We ran r2SCAN+rVV10 on Ti2N2ClF (space group #11) and found that its density is 3.33 g/cm³ and its cohesive energy is 5.79 eV/atom.

We ran r2SCAN+rVV10 on SrCu2Si2 (space group #139) and found that its density is 5.27 g/cm³, its cohesive energy is 4.36 eV/atom and its states at Fermi level is 0.30 per eV per atom.

When YMg2F7 (space group P-31m) is calculated with r²SCAN, the density is 4.03 g/cm³, the energy above competing phases is 186 meV/atom and the cohesive energy is 5.28 eV/atom.

When Li2CdSnS4 (space group #31) is calculated with PBE, the density is 3.32 g/cm³, the energy above competing phases is -21 meV/atom and the cohesive energy is 3.30 eV/atom.

We ran r²SCAN on ordered In0.75Ga0.25S (space group #160) and found that its density is 4.29 g/cm³, its energy above competing phases is 17 meV/atom and its cohesive energy is 3.44 eV/atom.

We ran r²SCAN on MgRh2P (space group #225) and found that its density is 8.08 g/cm³, its cohesive energy is 4.44 eV/atom and its states at Fermi level is 0.352 per eV per atom.

When CaBe2N2 (space group #164) is calculated with r²SCAN, the density is 3.14 g/cm³, the energy above competing phases is 93 meV/atom and the cohesive energy is 5.03 eV/atom.

When CuAsCl (space group #164) is calculated with r2SCAN+rVV10, the density is 4.65 g/cm³ and the cohesive energy is 3.30 eV/atom.

When YPdAs (space group #129) is calculated with r2SCAN+rVV10, the density is 7.68 g/cm³, the energy above competing phases is 64 meV/atom, the cohesive energy is 5.21 eV/atom and the states at Fermi level is 0.05 per eV per atom.

We ran PBEsol on ScAlAs2 (space group P-4m2) and found that its density is 3.633 g/cm³, its mean distance to the nearest neighbour is 2.513 Å, its lattice constant a is 4.086 Å, its lattice constant c is 6.073 Å and its mean distance from the As site to its 4 nearest neighbours is 2.547 Å.

When UTiV2O10 (space group C2/c) is calculated with r²SCAN, the density is 5.26 g/cm³, the energy above competing phases is -6 meV/atom and the cohesive energy is 6.33 eV/atom.

When SrCu3Mn4O12 (space group Im-3) is calculated with r²SCAN, the density is 6.08 g/cm³, the energy above competing phases is 4 meV/atom and the cohesive energy is 4.81 eV/atom.

In the lab, NbBr5 (phase not stated) shows a density of 4.36 g/cm³. We ran r2SCAN+D4 on NbBr5 (space group #2) and found that its density is 4.29 g/cm³ and its energy above competing phases is -109 meV/atom.

We ran r2SCAN+rVV10 on Li2FeCl4 (space group #65) and found that its density is 2.70 g/cm³ and its cohesive energy is 3.62 eV/atom.

We ran r²SCAN on Cs2Sn2Te3 (space group #199) and found that its density is 3.70 g/cm³ and its energy above competing phases is 99 meV/atom.

When SrLaMo2O6 (space group #44) is calculated with r²SCAN, the density is 6.62 g/cm³, the energy above competing phases is 68 meV/atom, the cohesive energy is 6.10 eV/atom and the states at Fermi level is 0.32 per eV per atom.